Calculated properties

WRh₃Pt (space group #2) / r2SCAN / interband ε2 (0.5 eV) 182 / interband ε2 (0.75 eV) 110 / interband ε2 (1 eV) 78 / interband ε2 (1.25 eV) 60 / interband ε2 (1.5 eV) 48 / interband ε2 (2 eV) 42
Pd₂CuSn (space group #225) / r2SCAN / interband ε2 (0.5 eV) 17 / interband ε2 (0.75 eV) 4.7 / interband ε2 (1 eV) 2.2 / interband ε2 (1.25 eV) 1.3 / interband ε2 (1.5 eV) 1.1 / interband ε2 (2 eV) 6.3
Ca₃Cu₄Sb₄ (space group #164) / r2SCAN / interband ε2 (3 eV) 12 / interband ε2 (5 eV) 8.2
PaHTeBr (space group #160) / r2SCAN+rVV10 / interband ε2 (0.5 eV) 4.9 / interband ε2 (0.75 eV) 2.4 / interband ε2 (1 eV) 1.4 / interband ε2 (1.25 eV) 1.4 / interband ε2 (1.5 eV) 1.3 / interband ε2 (2 eV) 1.6
Ba₂Au₄Ga₃Bi (space group #115) / r2SCAN / interband ε2 (0.5 eV) 95 / interband ε2 (0.75 eV) 56 / interband ε2 (1 eV) 33 / interband ε2 (1.25 eV) 26 / interband ε2 (1.5 eV) 23 / interband ε2 (2 eV) 19
MgZr₂Sn (space group #123) / r2SCAN / interband ε2 (3 eV) 12 / interband ε2 (5 eV) 12
BaZr₃N₄ (space group #194) / r2SCAN / interband ε2 (0.5 eV) 14 / interband ε2 (0.75 eV) 24 / interband ε2 (1 eV) 20 / interband ε2 (1.25 eV) 11 / interband ε2 (1.5 eV) 5.5 / interband ε2 (2 eV) 1.3
Y₃Ti₃Rh₉Si₂ (space group #189) / r2SCAN / interband ε2 (0.5 eV) 71 / interband ε2 (0.75 eV) 38 / interband ε2 (1 eV) 34 / interband ε2 (1.25 eV) 34 / interband ε2 (1.5 eV) 25 / interband ε2 (2 eV) 20